[DFT-PBEsol] Cd2HgS3 (space group P3m1), -1% biaxial strain in the (0001) plane: directionally averaged hole effective mass (harmonic mean) = 0.149 m_0, strain-induced change in total energy = 1.697 meV atom⁻¹, direction-averaged in-plane stress σ_ip (positive for tension) = -0.992 GPa
[r²SCAN, of the electrons alone] monoclinic Mg(ClO2)2 (space group C2/m): linear birefringence = 0.345, n = 1.681
[DFT-r2SCAN] Sr2ScTaO6 (space group P21/c) (remark: without LO-TO splitting): top zone-centre optical mode = 832 cm⁻¹
[DFT-r2SCAN] hexagonal CeCo4B (space group P6/mmm): ΔE_f = -0.19 eV per atom
[DFT-r2SCAN] cubic Ru3Ge5As2 (space group I-43m): calculated density = 8.35 g/cm³, energy relative to competing phases = 77 meV atom⁻¹, cohesive energy per atom = 4.62 eV per atom, total density of states (TDOS) at E_F = 0.25 per eV per atom
[DFT-r2SCAN] tetragonal KNi2P2 (space group I4/mmm): calculated band gap E_g = 0.00 eV
[PBE+D3(BJ)] orthorhombic Fe4SeTe3 (space group Amm2), free-standing 2D crystal, 1-layer: energy of cleavage = 0.57 J/m²
[DFT-PBEsol] tetragonal InAlP2 (space group P-4m2): softest optical mode frequency at q = 0 (negative if unstable) = 96.48 cm⁻¹, average lattice thermal conductivity at 300 K = 34.61 W/(m·K), κ_L (⊥ c, 300 K) = 38.13 W/(m·K), phonon thermal conductivity along the c-axis at 300 K = 27.59 W/(m·K), mean phonon thermal conductivity κ_ph at 300 K, excluding phonon-isotope scattering = 34.70 W/(m·K)
[r²SCAN, of the electrons alone, at long wavelengths] Na2TiO3 (space group C2/m): n = 1.990, linear birefringence = 0.331
[DFT-PBE] orthorhombic BaLaAu (space group Cmcm): calculated density = 6.61 g/cm³, energy relative to competing phases = 72 meV atom⁻¹, cohesive energy per atom = 3.54 eV per atom, total density of states (TDOS) at E_F = 1.36 per eV per atom
[DFT-HSE06] orthorhombic NaAuS (space group Cmcm): calculated minimum direct energy gap = 3.22 eV, calculated band gap with SOC = 2.85 eV
[DFT-r2SCAN] orthorhombic UAl4 (space group Imma): calculated density = 6.04 g/cm³, energy relative to competing phases = -2 meV atom⁻¹, cohesive energy per atom = 4.20 eV per atom, total density of states (TDOS) at E_F = 0.33 per eV per atom; vs measured: density 6 g/cm³ (293 K)
[DFT-PBEsol] In2AlN3 (space group P-3m1): isotropic shear modulus μ (Hill approximation) = 117.2 GPa, VRH Young's modulus = 294.6 GPa, elastic stiffness coefficient c11 = 367.1 GPa, elastic stiffness coefficient c12 = 136.2 GPa, elastic stiffness coefficient c13 = 96.45 GPa
[DFT-r2SCAN] monoclinic Si3P2 (space group C2/m): ΔE_f = -0.08 eV per atom
[r²SCAN+rVV10] orthorhombic Cs2NaAcI6 (space group Pmc2_1): volume = 45.6 Å³/atom
[DFT-r2SCAN] tetragonal Ba2Ni3O5 (space group I-4m2): calculated density = 5.98 g/cm³, energy relative to competing phases = 140 meV atom⁻¹, cohesive energy per atom = 4.97 eV per atom